First-principles data

PdSiS<sub>3</sub> (C2/m), at T = 600 K; r²SCAN+rVV10; lattice thermal conductivity within one 100 nm grain (a) 0.51 W/(m K); lattice thermal conductivity within one 100 nm grain (b) 17 W/(m K); lattice thermal conductivity within one 100 nm grain (c) 0.72 W/(m K)
Rb<sub>2</sub>MnO<sub>3</sub> (Cmcm), at T = 300 K; r²SCAN+U; lattice thermal conductivity within one 100 nm grain (a) 0.99 W/(m K); lattice thermal conductivity within one 100 nm grain (b) 0.95 W/(m K); lattice thermal conductivity within one 100 nm grain (c) 3.9 W/(m K)
LiAlTe2 (I-42d), at 300 K; r²SCAN+rVV10; lattice thermal conductivity within one 100 nm grain (a) 3.1 W/(m K); lattice thermal conductivity within one 100 nm grain (b) 3.1 W/(m K); lattice thermal conductivity within one 100 nm grain (c) 3.9 W/(m K)
Ca<sub>3</sub>GeO<sub>4</sub>Cl<sub>2</sub> (Pnma), at T = 300 K; r2SCAN meta-GGA; lattice thermal conductivity within one 100 nm grain (a) 0.88 W/(m K); lattice thermal conductivity within one 100 nm grain (b) 1.5 W/(m K); lattice thermal conductivity within one 100 nm grain (c) 1.2 W/(m K)
Mn4Nb2O9 (P-3c1), at 300 K; r²SCAN+U; lattice thermal conductivity within one 100 nm grain (a) 3.0 W/(m K); lattice thermal conductivity within one 100 nm grain (b) 3.0 W/(m K); lattice thermal conductivity within one 100 nm grain (c) 3.2 W/(m K)
BaCuScS<sub>3</sub> (Cmcm), at T = 600 K; r2SCAN meta-GGA; lattice thermal conductivity within one 100 nm grain (a) 1.8 W/(m K); lattice thermal conductivity within one 100 nm grain (b) 0.90 W/(m K); lattice thermal conductivity within one 100 nm grain (c) 1.3 W/(m K)
Sr<sub>3</sub>BCNCl<sub>2</sub> (Pnma), at T = 600 K; r2SCAN meta-GGA; lattice thermal conductivity within one 100 nm grain (a) 0.50 W/(m K); lattice thermal conductivity within one 100 nm grain (b) 1.4 W/(m K); lattice thermal conductivity within one 100 nm grain (c) 0.75 W/(m K)
Sr2Ga2S5 (Pbca), at 300 K; r2SCAN meta-GGA; lattice thermal conductivity within one 100 nm grain (a) 1.1 W/(m K); lattice thermal conductivity within one 100 nm grain (b) 0.96 W/(m K); lattice thermal conductivity within one 100 nm grain (c) 1.2 W/(m K)
Ba<sub>6</sub>SeS<sub>5</sub> (C2/m), at T = 600 K; r²SCAN+rVV10; lattice thermal conductivity within one 100 nm grain (a) 1.7 W/(m K); lattice thermal conductivity within one 100 nm grain (b) 1.6 W/(m K); lattice thermal conductivity within one 100 nm grain (c) 1.7 W/(m K)
Cs<sub>2</sub>Li<sub>2</sub>SiO<sub>4</sub> (P-1), at T = 300 K; r2SCAN meta-GGA; lattice thermal conductivity within one 100 nm grain (a) 1.2 W/(m K); lattice thermal conductivity within one 100 nm grain (b) 1.1 W/(m K); lattice thermal conductivity within one 100 nm grain (c) 0.70 W/(m K)
LiMnPO4 (Cmcm), at 600 K; r²SCAN+U; lattice thermal conductivity within one 100 nm grain (a) 2.9 W/(m K); lattice thermal conductivity within one 100 nm grain (b) 2.5 W/(m K); lattice thermal conductivity within one 100 nm grain (c) 3.0 W/(m K)
RbAlSiO<sub>4</sub> (Pna2<sub>1</sub>), at T = 300 K; r2SCAN meta-GGA; lattice thermal conductivity within one 100 nm grain (b) 1.8 W/(m K)
PtGeSeS2 (C2/m), at 300 K; r²SCAN+rVV10; lattice thermal conductivity within one 100 nm grain (a) 1.1 W/(m K); lattice thermal conductivity within one 100 nm grain (b) 24 W/(m K); lattice thermal conductivity within one 100 nm grain (c) 0.91 W/(m K)
AgInSnS4 (Imma), at 600 K; r2SCAN meta-GGA; lattice thermal conductivity within one 100 nm grain (a) 0.97 W/(m K); lattice thermal conductivity within one 100 nm grain (b) 0.83 W/(m K); lattice thermal conductivity within one 100 nm grain (c) 0.92 W/(m K)
Ag2Cr2SnS6 (C2/m), at 600 K; r2SCAN meta-GGA; lattice thermal conductivity within one 100 nm grain (a) 2.0 W/(m K); lattice thermal conductivity within one 100 nm grain (b) 1.9 W/(m K); lattice thermal conductivity within one 100 nm grain (c) 2.1 W/(m K)
AuInS<sub>2</sub> (P6<sub>3</sub>/mmc), at T = 300 K; r2SCAN meta-GGA; lattice thermal conductivity within one 100 nm grain (a) 3.2 W/(m K); lattice thermal conductivity within one 100 nm grain (b) 3.2 W/(m K); lattice thermal conductivity within one 100 nm grain (c) 7.6 W/(m K)
BaSr4O5 (C2/m), at 300 K; r2SCAN meta-GGA; lattice thermal conductivity within one 100 nm grain (a) 2.6 W/(m K); lattice thermal conductivity within one 100 nm grain (b) 3.4 W/(m K); lattice thermal conductivity within one 100 nm grain (c) 2.5 W/(m K)
Zn<sub>2</sub>Al<sub>3</sub>CrO<sub>8</sub> (R-3m), at T = 300 K; r²SCAN+U; lattice thermal conductivity within one 100 nm grain (a) 14 W/(m K); lattice thermal conductivity within one 100 nm grain (b) 14 W/(m K); lattice thermal conductivity within one 100 nm grain (c) 15 W/(m K)
Ca<sub>2</sub>Mo<sub>3</sub>O<sub>8</sub> (P-1), at T = 300 K; r²SCAN+U; lattice thermal conductivity within one 100 nm grain (a) 4.8 W/(m K); lattice thermal conductivity within one 100 nm grain (b) 6.7 W/(m K); lattice thermal conductivity within one 100 nm grain (c) 4.5 W/(m K)
Ba<sub>2</sub>Sr<sub>2</sub>P<sub>2</sub>O (I4/mmm), at T = 300 K; r²SCAN+rVV10; lattice thermal conductivity within one 100 nm grain (a) 1.5 W/(m K); lattice thermal conductivity within one 100 nm grain (b) 1.5 W/(m K); lattice thermal conductivity within one 100 nm grain (c) 1.2 W/(m K)
V<sub>5</sub>S<sub>6</sub> (P-31c), at T = 600 K; r2SCAN meta-GGA; lattice thermal conductivity within one 100 nm grain (a) 3.1 W/(m K); lattice thermal conductivity within one 100 nm grain (b) 3.1 W/(m K); lattice thermal conductivity within one 100 nm grain (c) 4.3 W/(m K)
SrAu<sub>2</sub>S<sub>4</sub> (I4<sub>1</sub>/a), at T = 600 K; r2SCAN meta-GGA; lattice thermal conductivity within one 100 nm grain (a) 2.2 W/(m K); lattice thermal conductivity within one 100 nm grain (b) 2.2 W/(m K); lattice thermal conductivity within one 100 nm grain (c) 2.8 W/(m K)
Ba<sub>2</sub>Cu<sub>2</sub>P<sub>2</sub>Te<sub>2</sub>O<sub>13</sub> (C2/c), at T = 300 K; r2SCAN meta-GGA; lattice thermal conductivity within one 100 nm grain (a) 1.7 W/(m K); lattice thermal conductivity within one 100 nm grain (b) 0.48 W/(m K); lattice thermal conductivity within one 100 nm grain (c) 1.3 W/(m K)
ordered Sc<sub>2</sub>Se<sub>2.5</sub>S<sub>0.5</sub> (C2/m), at T = 600 K; r2SCAN meta-GGA; lattice thermal conductivity within one 100 nm grain (a) 1.2 W/(m K); lattice thermal conductivity within one 100 nm grain (b) 2.3 W/(m K); lattice thermal conductivity within one 100 nm grain (c) 0.82 W/(m K)
NbSb<sub>3</sub>O<sub>8</sub> (Pc), at T = 300 K; r2SCAN meta-GGA; lattice thermal conductivity within one 100 nm grain (a) 1.8 W/(m K); lattice thermal conductivity within one 100 nm grain (b) 2.7 W/(m K); lattice thermal conductivity within one 100 nm grain (c) 2.3 W/(m K)
KMgIrCl6 (P-31c), at 300 K; r²SCAN+rVV10; lattice thermal conductivity within one 100 nm grain (a) 1.2 W/(m K); lattice thermal conductivity within one 100 nm grain (b) 1.2 W/(m K); lattice thermal conductivity within one 100 nm grain (c) 0.49 W/(m K)
LiSrBO3 (P21/c), at 600 K; r2SCAN meta-GGA; lattice thermal conductivity within one 100 nm grain (a) 1.2 W/(m K); lattice thermal conductivity within one 100 nm grain (b) 1.7 W/(m K); lattice thermal conductivity within one 100 nm grain (c) 1.4 W/(m K)
Mg<sub>2</sub>ZnF<sub>6</sub> (Pnnm), at T = 600 K; r2SCAN meta-GGA; lattice thermal conductivity within one 100 nm grain (a) 2.1 W/(m K); lattice thermal conductivity within one 100 nm grain (b) 3.7 W/(m K); lattice thermal conductivity within one 100 nm grain (c) 3.3 W/(m K)
Hg2GeSiAs4 (I-4), at 300 K; r²SCAN+rVV10; lattice thermal conductivity within one 100 nm grain (a) 0.84 W/(m K); lattice thermal conductivity within one 100 nm grain (b) 0.84 W/(m K); lattice thermal conductivity within one 100 nm grain (c) 0.68 W/(m K)
CaPd(BO<sub>3</sub>)<sub>2</sub> (R-3), at T = 600 K; r2SCAN meta-GGA; lattice thermal conductivity within one 100 nm grain (a) 6.3 W/(m K); lattice thermal conductivity within one 100 nm grain (b) 6.3 W/(m K); lattice thermal conductivity within one 100 nm grain (c) 2.7 W/(m K)
Eu<sub>2</sub>BrClF<sub>2</sub> (P4mm), at T = 300 K; r2SCAN meta-GGA; lattice thermal conductivity within one 100 nm grain (a) 2.0 W/(m K); lattice thermal conductivity within one 100 nm grain (b) 2.0 W/(m K); lattice thermal conductivity within one 100 nm grain (c) 0.96 W/(m K)
Ca<sub>5</sub>MgS<sub>6</sub> (C2/m), at T = 300 K; r2SCAN meta-GGA; lattice thermal conductivity within one 100 nm grain (a) 5.7 W/(m K); lattice thermal conductivity within one 100 nm grain (b) 5.2 W/(m K); lattice thermal conductivity within one 100 nm grain (c) 5.6 W/(m K)